## Sc3AlN4 in Pm-3m
LDA results
unit cell volume: 82.88 Å³
number of formula units Z: 1
volume per atom: 10.36 Å³